DFT results

With r²SCAN, we obtain for rhombohedral Zr$_{2}$VMn$_{3}$ [R$\bar{3}$m] a total magnetic moment per atom of 0.7 μ_B/atom. Calculations on CaGeTe2 [Pm] with r2SCAN+rVV10 yield a total magnetic moment per atom of 0.0 μ_B/atom. With HSE12, we obtain for the monoclinic Cr$_{2}$AgS$_{4}$ (001) surface [C2/m] (15.8 Å film) a total magnetic moment per atom of 0.7 μ_B/atom. With PBEsol+SOC, we obtain for Mn2MoS2Se4 [P3m1] a total magnetic moment per atom of 0.5 μ_B/atom. With HSE, we obtain for trigonal TiCrMo$_{2}$C$_{2}$N$_{2}$ [P$\bar{3}$m1] (2 + 2 superlattice) a total magnetic moment per atom of 0.1 μ_B/atom. Calculations on tetragonal MnPd$_{4}$CuGa$_{2}$ [P4/mmm] with r²SCAN yield a total magnetic moment per atom of 0.0 μ_B/atom. With GGA-PBEsol, we obtain for cubic Ti$_{2}$O$_{3}$ [Ia$\bar{3}$] a total magnetic moment per atom of 0.3 μ_B/atom. Calculations on monoclinic SrScO [P2/m] with r²SCAN yield a total magnetic moment per atom of 0.0 μ_B/atom. With MS0, we obtain for CrOF2 [P4/mmm] (remark: not the ground state) a total magnetic moment per atom of 0.5 μ_B/atom. Calculations on MgMn2Si4O12 [P-1] with r2SCAN+U+rVV10 yield a total magnetic moment per atom of 0.0 μ_B/atom. Calculations on cubic AgCu$_{3}$Cr$_{4}$O$_{12}$ [Im$\bar{3}$] with r2SCAN+U yield a total magnetic moment per atom of 0.0 μ_B/atom. Calculations on filled skutterudite CeRu4Sb12 with HSE06+D3 yield a total magnetic moment per atom of 0.0 μ_B/atom.